* ordered Ba$_{0.5}$Sr$_{0.5}$AgSb (P$\bar{3}$m1, trigonal): GGA-PBEsol third-law entropy at 298.15 K 139.53 J/(mol K)
* Ca$_{2}$MgTe$_{3}$ (P$\bar{3}$m1, trigonal): r²SCAN third-law entropy at 298.15 K 241.74 J/(mol K)
* CaMg$_{2}$Sb$_{2}$ (P$\bar{3}$m1, trigonal), at a pressure of 4 GPa: GGA-PBEsol third-law entropy at 298.15 K 167.95 J/(mol K)
* TiRuNiAl (P4mm, tetragonal): r²SCAN third-law entropy at 298.15 K 104.36 J/(mol K)